Within r²SCAN, Si4Ge3Sn [Pmm2, #25] is found to have a unit cell volume of 181.4 Å³ and a number of formula units Z of 1.

GdTa3O9 [P21/m, #11] was studied in r²SCAN, where its unit cell volume (26 atoms) equals 326.8 Å³.

Within PET-OMat-S+D3(BJ) (machine-learned potential), SrGaAlSe4 [P4/nbm, #125] is found to have a unit cell volume of 365.9 Å³, a number of formula units Z of 2 and a volume per atom of 26.14 Å³.

mercuric telluride [P-3m1, #164] was studied in LDA, where its unit cell volume equals 121.0 Å³ and its number of formula units Z equals 2.

Within AM05, HfLi [P4/nmm] is found to have a unit cell volume of 82.57 Å³, a number of atoms in the cell of 4 and a volume per atom of 20.64 Å³.

CuSF [P-1] was studied in r²SCAN, where its unit cell volume equals 84.72 Å³, its number of formula units Z equals 2 and its volume per atom equals 14.12 Å³.

Li2HfN2 [R-3m] was studied in r²SCAN, where its unit cell volume (hexagonal axes) equals 153.8 Å³ and its number of atoms in the cell equals 15.

MgAl2O4 [C2221] was studied in r²SCAN, where its unit cell volume (Z = 4) equals 345.5 Å³ and its volume per atom equals 12.34 Å³.

ScSn2F7 [Cmcm, #63] was studied in r2SCAN+rVV10, where its unit cell volume (40 atoms) equals 712.4 Å³.

Sn4SSe2Te [Cm, #8] was studied in PET-OMat-S (machine-learned potential), where its unit cell volume equals 458.2 Å³ and its number of formula units Z equals 2.

Cs2Tl3IBr4 [Cm] was studied in HSE06, where its unit cell volume equals 899.2 Å³ and its number of atoms in the cell equals 20.

Cs2LaBiSe4 [P2/m, #10] was studied in LAK, where its unit cell volume equals 293.4 Å³ and its number of atoms in the cell equals 8.

Within rVV10, SnReS3Se [P3m1, #156] is found to have a unit cell volume (6 atoms) of 132.7 Å³.

ε-iron monosilicide [P213, #198] was studied in r²SCAN, where its unit cell volume equals 85.35 Å³, its number of atoms in the cell equals 8 and its volume per atom equals 10.67 Å³.

cristobalite-like germanium diselenide [I-42d, #122] was studied in r2SCAN+rVV10, where its unit cell volume equals 323.6 Å³ and its number of atoms in the cell equals 12.

copper(II) tungstate [P-1, #2] was studied in GGA-PBE, where its unit cell volume (12 atoms) equals 143.9 Å³.